First-principles data

| Crystal | Symmetry | System | Method | Result |
|---|---|---|---|---|
| Co4Fe2GaGe2Ti3 | P3m1, no. 156 | (01-14) slab | r²SCAN | surface energy per unit area 2.10 J m⁻² |
| Cs3I5Mn | I4/mcm, no. 140 | - | r2SCAN+U+rVV10 | m* of holes parallel to the (001) plane 4.0 m_e; m*_h,∥c 2.8 m_e |